Computed values

Compound  Space group  Theory  Remark  Result
HgGa4As4S  R3m  r2SCAN+rVV10  -  hole mass in the heaviest direction 1.15 mₑ; holes' distance to the next band at their edge 0.00 eV; holes' least distance to the next band, among the states near their edge 0.00 eV; distance from the holes' edge to the other spin's 0.00 eV
Ba4Pt3Si16P4  P-43n, No. 218  r2SCAN+rVV10  -  hole mass in the heaviest direction 0.91 mₑ; holes' distance to the next band at their edge 0.04 eV; holes' least distance to the next band, among the states near their edge 0.00 eV; distance from the holes' edge to the other spin's 0.00 eV
GeSi2O6  P212121  r2SCAN  or more  hole mass in the heaviest direction 50 mₑ